Computed values

Q: What does r2SCAN meta-GGA give for PdPt3Ag (C2/c, #15)?
A: The lowest Γ-point phonon frequency excluding acoustic modes (imaginary reported as negative) is 63.27 cm-1.

Q: What does PET-MAD-S 1.6 (machine-learned potential) give for Pd3AgHg3 (C2/m, #12)?
A: The Voigt–Reuss–Hill shear modulus is 24.05 GPa, the E_Hill is 67.47 GPa, the highest zone-center phonon frequency of the computed cell is 164.5 cm-1, the Hill-averaged Poisson ratio is 0.403, the v_L (polycrystal) is 3.264 km/s and the polycrystalline shear wave velocity is 1.316 km/s.

Task: estimate the r2SCAN meta-GGA result for ordered Sc0.25Ga0.75N (Cm, #8).
Answer: average total dielectric constant (electronic + ionic) 10.9, average polar optical phonon (POP) energy 90 meV and average phonon energy 50 meV

Q: What does r2SCAN meta-GGA give for Ti6C2N (P4_2/mnm, #136)?
A: The ΔH_f is -0.99 eV atom⁻¹.

Task: estimate the r2SCAN meta-GGA result for Ca3EuN2I2 (Pm, #6).
Answer: density-of-states mass of conduction electrons 0.77 m_0, conduction band effective density of states N_c at room temperature 1.7e+19 per cm³, energy offset of the next same-spin conduction band 0.01 eV, energy distance to the bottom of the conduction band of opposite spin 0.19 eV, effective mass of holes 49 m_0 and density-of-states mass m_d* for holes 18 m_0

Q: What does r2SCAN+rVV10 give for C25H34O3 (P1, #1)?
A: The second-order elastic constant C45 is -2.5 GPa, the second-order elastic constant C46 is 1.4 GPa and the second-order elastic constant C56 is -1.2 GPa.

Task: estimate the HSE06 hybrid DFT result for LaPmPdSe3 (P21/m) (remark: 4f levels left out).
Answer: calculated E_g 0.37 eV

Task: estimate the HSE06 hybrid DFT result for AuTaS3 (Pnma).
Answer: calculated E_g 0.96 eV

Q: What does HSE06 hybrid DFT give for the Li–S complex (Li(i)–S(O)) in alpha-quartz silicon dioxide (remark: S_O–Li_i(+1) is lower with its parts further apart; the host may rearrange around S_O–Li_i(0))?
A: The metastable charge-state transition level (+1/0) referenced to the VBM is 6.86 eV and the metastable charge-state transition level (+1/0) under the CBM is 0.92 eV.

Q: What does the study of doping limits (r2SCAN, against HSE06's band edges) give for SrO2 (strontium peroxide) (Immm, #71)?
A: The lowest Fermi level attainable by p-type doping, referenced to the VBM is -0.36 eV.

Q: What does r2SCAN+U give for Tl2CuNp3O12 (P-1, #2)?
A: The ΔH_f is -2.30 eV atom⁻¹.

Q: What does r2SCAN+U shifted to the HSE06 gap give for Ba3Ti2VO8 (P-3m1)?
A: The static refractive index n(0) is 2.05, the electronic dielectric constant is 4.18, the refractive index n (λ = 589 nm) is 2.13, the double refraction at long wavelengths is 0.073, the birefringence at 589 nm is 0.065 and the V-number is 14.

Task: estimate the HSE06 hybrid DFT result for a vanadium substitutional on Ta in AgCu2TaSe4 (P-42m, #111).
Answer: charge-state transition level (0/-1) referenced to the VBM 1.38 eV and charge-state transition level (0/-1) under the CBM 0.93 eV

Q: What does r2SCAN meta-GGA give for Al4CO4 (aluminum tetraoxycarbide) (Cmc2_1, #36)?
A: The average electron effective mass is 0.40 m_0.

Task: estimate the r2SCAN+rVV10 result for K2CoTiS4 (Fddd, #70).
Answer: hole mass along the a-axis 1.9 m_0, hole effective mass along the b axis 8.8 m_0 and effective hole mass along the crystallographic c axis 16 m_0

Q: What does PET-OMAD-S (machine-learned potential) give for the (10-10) face of BaZrO3 (BZO) (R-3c, #167) (thickness t = 3.4 Å)?
A: The surface energy is 0.96 J/m^2.